First-principles data

* InAuNiSn [P3m1]: PBEsol+DMFT electronic heat capacity coefficient γ 5.520 mJ/(mol K²)
* Zn$_2$Ru$_2$Y$_4$BC [P4/mmm], 1 + 1 superlattice: PBEsol+DMFT electronic heat capacity coefficient γ 16.55 mJ/(mol K²)